| Crystal | Symmetry | System | Functional | Remark | Result |
|---|---|---|---|---|---|
| PtSO4 | P4_2/m | free carriers (electrons) | r2SCAN + SOC | The electrons are so heavy that they may hop rather than move in bands, which the calculation assumes | Seebeck coefficient α for a doping density of 1e+18/cm³ at 900 K -850 μV/K; Seebeck coefficient α for a doping density of 1e+19/cm³ at 900 K -651 μV/K; Seebeck coefficient α for a doping density of 1e+20/cm³ at 900 K -453 μV/K; Seebeck coefficient α for a doping density of 1e+21/cm³ at 900 K -253 μV/K |
| BaAg2SiSe2S2 | C2 | p-type transport | r2SCAN + SOC | - | Seebeck coefficient α for a doping density of 1e+18/cm³ at 900 K 532 μV/K; Seebeck coefficient α for a doping density of 1e+19/cm³ at 900 K 338 μV/K; Seebeck coefficient α for a doping density of 1e+20/cm³ at 900 K 158 μV/K |
| MgHgSe2 (magnesium mercury selenide) | Cm | p-type transport | HSE06 + SOC | - | Seebeck coefficient α for a doping density of 1e+18/cm³ at 900 K 686 μV/K; Seebeck coefficient α for a doping density of 1e+19/cm³ at 900 K 489 μV/K; Seebeck coefficient α for a doping density of 1e+20/cm³ at 900 K 297 μV/K; Seebeck coefficient α for a doping density of 1e+21/cm³ at 900 K 133 μV/K |
| ScAlN2 (scandium aluminum nitride) | Pmc2_1 | p-type transport | HSE06 + SOC | - | Seebeck coefficient α for a doping density of 1e+18/cm³ at 900 K 772 μV/K; Seebeck coefficient α for a doping density of 1e+19/cm³ at 900 K 574 μV/K; Seebeck coefficient α for a doping density of 1e+20/cm³ at 900 K 377 μV/K; Seebeck coefficient α for a doping density of 1e+21/cm³ at 900 K 187 μV/K |
| In2Te5 (indium telluride) | I4/m | free carriers (electrons) | r2SCAN + SOC | The undoped crystal's own electrons and holes change the coefficient by 10 μV/K or more up to 10¹⁸ per cm³ at 900 K, and the second set's often at heavier doping and lower temperature too. Those values hang on the gap, and on giving electrons and holes the same relaxation time. r2SCAN usually makes a gap too narrow. HSE06 gives these bands a gap of 1.45 eV | Seebeck coefficient α for a doping density of 1e+18/cm³ at 900 K -651 μV/K; Seebeck coefficient α for a doping density of 1e+19/cm³ at 900 K -477 μV/K; Seebeck coefficient α for a doping density of 1e+20/cm³ at 900 K -284 μV/K; Seebeck coefficient α for a doping density of 1e+21/cm³ at 900 K -115 μV/K |
| InI (indium iodide) | Cmcm | p-type transport | r2SCAN + SOC | - | Seebeck coefficient α for a doping density of 1e+18/cm³ at 900 K 591 μV/K; Seebeck coefficient α for a doping density of 1e+19/cm³ at 900 K 396 μV/K; Seebeck coefficient α for a doping density of 1e+20/cm³ at 900 K 211 μV/K; Seebeck coefficient α for a doping density of 1e+21/cm³ at 900 K 76 μV/K |
| ZnIn2SeS3 | P2/m | free carriers (electrons) | HSE06 + SOC | - | Seebeck coefficient α for a doping density of 1e+18/cm³ at 900 K -473 μV/K; Seebeck coefficient α for a doping density of 1e+19/cm³ at 900 K -287 μV/K; Seebeck coefficient α for a doping density of 1e+20/cm³ at 900 K -165 μV/K |
| BaTa2O6 (barium tantalum oxide) | Pmma | p-type transport | HSE06 + SOC | - | Seebeck coefficient α for a doping density of 1e+18/cm³ at 900 K 828 μV/K; Seebeck coefficient α for a doping density of 1e+19/cm³ at 900 K 629 μV/K; Seebeck coefficient α for a doping density of 1e+20/cm³ at 900 K 431 μV/K; Seebeck coefficient α for a doping density of 1e+21/cm³ at 900 K 231 μV/K |
| C2H3KN8O2 | P-1 | electrons | HSE06 + SOC | - | Seebeck coefficient α for a doping density of 1e+18/cm³ at 900 K -739 μV/K; Seebeck coefficient α for a doping density of 1e+19/cm³ at 900 K -540 μV/K; Seebeck coefficient α for a doping density of 1e+20/cm³ at 900 K -342 μV/K; Seebeck coefficient α for a doping density of 1e+21/cm³ at 900 K -143 μV/K |
| Bi4Se3S3 | Pmc2_1 | p-type transport | r2SCAN + SOC | The undoped crystal's own electrons and holes change the coefficient by 10 μV/K or more up to 10¹⁹ per cm³ at 900 K, and the second set's often at heavier doping and lower temperature too. Those values hang on the gap, and on giving electrons and holes the same relaxation time. r2SCAN usually makes a gap too narrow. HSE06 gives these bands a gap of 1.11 eV | Seebeck coefficient α for a doping density of 1e+18/cm³ at 900 K 83 μV/K; Seebeck coefficient α for a doping density of 1e+19/cm³ at 900 K 484 μV/K; Seebeck coefficient α for a doping density of 1e+20/cm³ at 900 K 313 μV/K; Seebeck coefficient α for a doping density of 1e+21/cm³ at 900 K 153 μV/K |
| AgZnPS4 | I-4 | p-type transport | r2SCAN + SOC | - | Seebeck coefficient α for a doping density of 1e+18/cm³ at 900 K 788 μV/K; Seebeck coefficient α for a doping density of 1e+19/cm³ at 900 K 590 μV/K; Seebeck coefficient α for a doping density of 1e+20/cm³ at 900 K 392 μV/K; Seebeck coefficient α for a doping density of 1e+21/cm³ at 900 K 204 μV/K |
| BaCd2Ge2 (barium cadmium germanide) | I4/mmm | free carriers (electrons) | r2SCAN + SOC | The undoped crystal's own electrons and holes change the coefficient by 10 μV/K or more up to 10²¹ per cm³ at 300 K, up to 10²¹ at 600 K and up to 10²¹ at 900 K, and the second set's often at heavier doping and lower temperature too. Those values, of which some even have their sign reversed, hang on the overlap, and on giving electrons and holes the same relaxation time. r2SCAN can close a real gap | Seebeck coefficient α for a doping density of 1e+18/cm³ at 900 K -8 μV/K; Seebeck coefficient α for a doping density of 1e+19/cm³ at 900 K -8 μV/K; Seebeck coefficient α for a doping density of 1e+20/cm³ at 900 K -10 μV/K; Seebeck coefficient α for a doping density of 1e+21/cm³ at 900 K -29 μV/K |
| ZnP2 (zinc phosphide) | Pna2_1 | p-type transport | HSE06 + SOC | - | Seebeck coefficient α for a doping density of 1e+18/cm³ at 900 K 771 μV/K; Seebeck coefficient α for a doping density of 1e+19/cm³ at 900 K 572 μV/K; Seebeck coefficient α for a doping density of 1e+20/cm³ at 900 K 376 μV/K; Seebeck coefficient α for a doping density of 1e+21/cm³ at 900 K 194 μV/K |
| CsNdO2 | P63/mmc | electrons | r2SCAN + SOC | - | Seebeck coefficient α for a doping density of 1e+18/cm³ at 900 K -664 μV/K; Seebeck coefficient α for a doping density of 1e+19/cm³ at 900 K -466 μV/K; Seebeck coefficient α for a doping density of 1e+20/cm³ at 900 K -271 μV/K; Seebeck coefficient α for a doping density of 1e+21/cm³ at 900 K -102 μV/K |
| HgCdS2 (mercury cadmium sulfide) | P3m1 | free carriers (electrons) | HSE06 + SOC | - | Seebeck coefficient α for a doping density of 1e+18/cm³ at 900 K -368 μV/K; Seebeck coefficient α for a doping density of 1e+19/cm³ at 900 K -185 μV/K; Seebeck coefficient α for a doping density of 1e+20/cm³ at 900 K -65 μV/K |
| anti-CdCl2-type Cs2O | - | p-type transport | HSE06 + SOC | - | Seebeck coefficient α for a doping density of 1e+18/cm³ at 900 K 861 μV/K; Seebeck coefficient α for a doping density of 1e+19/cm³ at 900 K 662 μV/K; Seebeck coefficient α for a doping density of 1e+20/cm³ at 900 K 464 μV/K; Seebeck coefficient α for a doping density of 1e+21/cm³ at 900 K 269 μV/K |